Fe3Co4In in P4/mmm by r²SCAN -> bulk modulus B 189 GPa